Calculated properties

When Ba6RhPt2 (Pnnm) is calculated with r²SCAN, the E_form is -0.54 eV/atom.
We ran PET-OMat-S (machine-learned potential) on Zr3As4 (I-43d, no. 220) and found that its lowest zone-centre optic mode frequency (negative when imaginary) is 75.96 cm^-1.
When CaCl2 (calcium chloride) (Fm-3m, no. 225) is calculated with r²SCAN, the density is 2.449 g/cm^3, the mean nearest-neighbour distance is 2.902 angstrom, the a is 6.702 angstrom and the d_min(Ca–any atom) is 2.902 angstrom. Experimentally, CaCl2 (Pnnm) has a density of 2.16 g/cm³ (298 K).
We ran PBEsol + spin-orbit coupling on ZrHg3 (Pm-3m, no. 221) and found that its intrinsic resistivity at 300 K is 47.0 micro-ohm cm.
When In2BiSe (I41/amd, no. 141) is calculated with r2SCAN+rVV10, the elongation of the equilibrium crystal shape is 1, the degree of flatness of the equilibrium particle shape is 1.1, the Wulff area ratio A_{hkl}/A_total for the dominant form is 26 %, the area-averaged γ of the equilibrium crystal shape (ECS) is 0.49 J/m², the energy of formation for a particle 5 nanometres in size is -0.197 eV/atom and the equilibrium morphology sphericity is 0.94.
We ran r²SCAN on the 119Sn Mössbauer spectrum of Ba2Pd3AuSn4 (P-4m2) and found that its ⟨δ⟩ relative to CaSnO3 or SnO2 is 1.97 mm/s.
We ran PBEsol on TiNb5Rh4Cu4Al2 (Fmm2, no. 42) and found that its calculated bandgap is 0.00 eV.
We ran MACE-MPA-0 (machine-learned potential) on lithium niobate-type magnesium titanate and found that its Hill shear modulus is 75.82 GPa, its Young's modulus (Voigt–Reuss–Hill average) is 195.6 GPa, its single-crystal elastic constant C11 is 296.8 GPa, its single-crystal elastic constant C12 is 116.6 GPa, its single-crystal elastic constant C13 is 83.88 GPa and its single-crystal elastic constant C33 is 245.8 GPa.